First-principles data

According to DFT-r2SCAN, tetragonal PaTmGe2O8 (I-4m2) (remark: 4f levels left out) has an energy above the hull (EAH) of 23 meV per atom and a mass density of 7.19 g cm⁻³.